PBEsol+DMFT predicts that the (110) face of RhZn (Pm-3m) (10.5 Å slab) has an electronic heat capacity coefficient γ of 3.352 mJ/(mol K²).

r2SCAN+U gives Cu2TiV3(PO4)6 (P1) an energy above hull of 26 meV/atom, a states at Fermi level of 0.18 per eV per atom, an unenhanced Sommerfeld coefficient of 15.1 mJ/(mol K²) and a density of 3.45 g/cm³.

r2SCAN predicts that Al-substituted Cu3Sn (1 of 10 Sn sites) has a volume change on forming from the elements of -8.88 %, a heat of formation of -0.0186 eV/atom and an energy above competing phases of 0.025 eV/atom.

PBEsol+DMFT predicts that ScZr4Co5 (P4/mmm) has an electronic heat capacity coefficient γ of 47.17 mJ/(mol K²).

PBEsol+DMFT predicts that ScCo2Si2 (I4/mmm) has an electronic heat capacity coefficient γ of 7.805 mJ/(mol K²).

PBEsol+DMFT predicts that the (110) face of RuIr3 (P4/mmm) (3.8 Å slab) has an electronic heat capacity coefficient γ of 19.856 mJ/(mol K²).

r2SCAN predicts that K4Zn3InF12 (Im-3m) has an energy above hull of 85 meV/atom, a cohesive energy of 3.77 eV/atom, a states at Fermi level of 0.19 per eV per atom, an unenhanced Sommerfeld coefficient of 8.8 mJ/(mol K²) and a density of 4.00 g/cm³.

r2SCAN predicts that Ge3SiO8 (P2/m) has a lowest optical phonon at the zone centre (negative if imaginary) of 166.5 cm⁻¹, a mean linear thermal expansion coefficient at 300 K of 4.603 10⁻⁶/K, a mean Grüneisen parameter at 300 K of 1.201, a heat capacity at constant pressure at 300 K of 194.4 J/(mol K) and an entropy at 298.15 K of 146.9 J/(mol K).